Calculated properties

According to PBEsol, Sr2AlSbO6 in I4/m has a unit cell volume of 234.1 Å³, a number of atoms in the cell of 20 and a volume per atom of 11.71 Å³.

At the MS-B86bl level, LaYGeN2O2 in P3m1 shows a unit cell volume of 120.6 Å³, a number of formula units Z of 1 and a volume per atom of 17.23 Å³.

According to r2SCAN, RuPt₂AgCu₄ in R3̄m has a unit cell volume (hexagonal axes, Z = 3) of 324.0 Å³.

According to r²SCAN+rVV10, Ca₂(CN₂)I₂ in C2/m has a unit cell volume (Z = 2) of 355.3 Å³ and a volume per atom of 25.38 Å³.